Computed values

According to r²SCAN+D4, Br2O in Pna21 has a unit cell volume of 290.5 Å³ and a number of atoms in the cell of 12.
At the HSE06 level, hexagonal AgCuO4Y2 in P-6m2 shows a volume of the conventional unit cell of 127.2 Å³ and a number of atoms in the cell of 8.
At the r2SCAN level, rhombohedral AlGaO3 in R-3c shows a cell volume V (hexagonal axes) of 275.9 Å³ and a number of atoms in the cell of 30.
According to r2SCAN, Na8Se3S in Pm-3m has a conventional cell volume of 302.5 Å³ and a number of formula units Z of 1.
At the r2SCAN level, orthorhombic ordered CaSe0.25Te0.75 in Cmmm shows a unit cell volume (16 atoms) of 495.8 Å³.
At the r²SCAN+rVV10 level, orthorhombic Ge2Ni3Zn3 in Pmm2 shows a unit-cell volume of 100.2 Å³ and a number of formula units Z of 1.
At the r²SCAN+rVV10 level, monoclinic BiGeS3Tl in P2_1/m shows a volume of the conventional unit cell of 311.9 Å³ and a number of formula units Z of 2.
According to r2SCAN, trigonal N2OZr2 in P-3m1 has a cell volume V of 60.50 Å³ and a number of formula units Z of 1.